Computed values

formula & space group & functional & density of states at the Fermi energy [per eV per atom] \\
\hline
BaPt4Ga6 & P-6m2 & r²SCAN & 0.37 \\
FeIr & Pm-3m & r²SCAN & 0.24 \\
Mn2NiZnN & P4/mmm & r²SCAN & 0.45 \\
Pd6Cu5P & Immm & r²SCAN & 0.28 \\